Simulation summary

At the PBEsol level, Cs2KRbSe2 in P-4m2, no. 115 shows a mean atomic volume of 44 Å³/atom. According to HSE06, a (001) thin film of CsLiPbSe2 (slab thickness of about 10 Å, indexed in the ordered cell, Cs atoms nearest the surface replaced with K) has a calculated smallest direct gap of 2.321 eV.